In2Hf3N4 (space group P-3m1) / PET-OMat-S (machine-learned potential) / cell volume 124.6 Å³ / number of formula units Z 1
orthorhombic BST 50/50 (space group Pmm2) / r2SCAN+rVV10 / conventional cell volume 123.0 Å³ / number of atoms in the cell 10 / volume per atom 12.30 Å³
In4GaAl2P7 (space group R3m) / SCAN (remark: doubtful: the cell isn't fully relaxed) / cell volume V (hexagonal axes) 976.1 Å³ / number of formula units Z 3
hexagonal Zr3Ir2RhGa3 (space group P-62m) / DFT (r2SCAN) / volume of the conventional unit cell 153.6 Å³ / number of atoms in the cell 9
orthorhombic BaCd3O4 (space group Cmmm) / DFT (r2SCAN) / volume of the unit cell 239.3 Å³ / number of formula units Z 2 / volume per atom 14.95 Å³
tetragonal Cs4InF5 (space group I4) / PET-MAD-S 1.6 (machine-learned potential) / unit cell volume (20 atoms) 513.2 Å³
trigonal In2BN3 (space group P3m1) / PET-OMAD-S (machine-learned potential) / conventional cell volume 147.6 Å³ / number of formula units Z 2
Cu2Ga2SeTe3 (space group P1) / PET-MAD-S 1.6 (machine-learned potential) / cell volume V 207.7 Å³ / number of atoms in the cell 8